DFT results

Q: What does r2SCAN give for RbBaCuZrO$_4$ (P4/nmm)?
A: The total (electronic + ionic) dielectric constant is 21.9.

Q: What does r²SCAN+rVV10 give for 2H-MoSe$_2$ (P6$_3$/mmc)?
A: The total (electronic + ionic) dielectric constant is 13.2.
Experimentally, it has a static permittivity of 17.8 (2H, in the basal plane, infrared reflectivity).

Q: What does r²SCAN+rVV10 give for Cs2ZrSnTe4 (P2/c)?
A: The total (electronic + ionic) dielectric constant is 22.7.

Task: estimate the r2SCAN result for SrSnO$_3$ (R$\bar{3}$c).
Answer: total (electronic + ionic) dielectric constant 20.6
Experiment gives SrSnO3 (Pnma) a static permittivity of 12 (ceramic).

Task: estimate the r2SCAN result for La$_{17}$Sc$_{15}$O$_{48}$ (P$\bar{1}$).
Answer: total (electronic + ionic) dielectric constant 31.1

Task: estimate the r2SCAN result for ZnPt(CN)$_4$ (P$\bar{4}$2m).
Answer: total (electronic + ionic) dielectric constant 4.5

Task: estimate the HSE06 result for PO$_2$ (Cc).
Answer: total (electronic + ionic) dielectric constant 4.9

Task: estimate the PBEsol result for GaAl2BN4 (I-42m).
Answer: total (electronic + ionic) dielectric constant 9.7

Task: estimate the PBEsol result for rock-salt SrTe (Fm$\bar{3}$m).
Answer: total (electronic + ionic) dielectric constant 11.6

Q: What does r²SCAN+rVV10 give for K$_3$NaAu$_2$As$_2$ (P2$_1$/m)?
A: The total (electronic + ionic) dielectric constant is 14.3.

Q: What does r²SCAN+rVV10 give for KScTe$_2$ (P3m1)?
A: The total (electronic + ionic) dielectric constant is 12.4.

Q: What does r2SCAN give for Ga4Al2P3N3 (C222)?
A: The total (electronic + ionic) dielectric constant is 11.9.

Task: estimate the PBEsol result for Sn3SiC4 (P-43m).
Answer: total (electronic + ionic) dielectric constant 13.2

Q: What does PBE give for Sc$_4$InN$_5$ (Immm) (remark: doubtful)?
A: The total (electronic + ionic) dielectric constant is 51.4.

Q: What does r2SCAN give for K2UTiO6 (Fm-3m)?
A: The total (electronic + ionic) dielectric constant is 99.4.

Task: estimate the r2SCAN result for NaLiCu$_2$O$_4$ (P$\bar{1}$).
Answer: total (electronic + ionic) dielectric constant 14.3

Task: estimate the r2SCAN result for ZnHfF$_6$ (P2$_1$/c).
Answer: total (electronic + ionic) dielectric constant 6.8

Q: What does r2SCAN give for NaAlO$_2$ (I$\bar{4}$2d)?
A: The total (electronic + ionic) dielectric constant is 6.5.

Task: estimate the LDA result for K2TaNbO6 (Fm-3m) (at 5 GPa) (remark: doubtful).
Answer: total (electronic + ionic) dielectric constant 353.3
Measurements on KTa0.50Nb0.50O3 (alloy) find a static permittivity of 290 (at 12.5 GHz, 350 nm film on R-plane sapphire, resonant cavity).

Task: estimate the r²SCAN+rVV10 result for TlYTe$_2$ (R$\bar{3}$m).
Answer: total (electronic + ionic) dielectric constant 19.7

Q: What does HSE06 give for AlTaO$_4$ (Pbcn)?
A: The total (electronic + ionic) dielectric constant is 32.4.

Q: What does r²SCAN+rVV10 give for Rb4K6Tl5Cl15 (Immm)?
A: The total (electronic + ionic) dielectric constant is 9.5.

Q: What does PBE give for Mg$_2$CdZnO$_4$ (P3m1) (biaxially strained by +2.4% in the (11$\bar{2}$0) plane) (remark: doubtful)?
A: The total (electronic + ionic) dielectric constant is 9.1.

Task: estimate the r2SCAN result for ZrGe$_2$O$_6$ (P$\bar{3}$1m).
Answer: total (electronic + ionic) dielectric constant 20.5

Task: estimate the PBEsol+U result for LaCoO$_3$ (P$\bar{1}$).
Answer: total (electronic + ionic) dielectric constant 29.1

Q: What does PBEsol give for α-quartz SiO$_2$ (P3$_2$21) (biaxially strained by -1.2% in the (0001) plane)?
A: The total (electronic + ionic) dielectric constant is 4.7.
Experiment gives unstrained SiO2 (quartz, P3121) a static permittivity of 4.5 (at 1.8 GHz).

Task: estimate the r²SCAN+D4 result for Te2O3F2 (Pmn21).
Answer: total (electronic + ionic) dielectric constant 8.0

Q: What does r²SCAN+rVV10 give for B$_2$S$_2$O$_9$ (C2)?
A: The total (electronic + ionic) dielectric constant is 5.0.

Q: What does r2SCAN give for BaPb$_2$F$_6$ (P$\bar{3}$m1)?
A: The total (electronic + ionic) dielectric constant is 28.4.

Q: What does r2SCAN give for Rb3Lu2(AsO4)3 (C2/c)?
A: The total (electronic + ionic) dielectric constant is 8.5.

Task: estimate the r2SCAN result for CsVTeO$_6$ (P4$_1$).
Answer: total (electronic + ionic) dielectric constant 22.7

Task: estimate the r²SCAN+rVV10 result for Na$_4$HgAs$_2$ (R$\bar{3}$m).
Answer: total (electronic + ionic) dielectric constant 9.1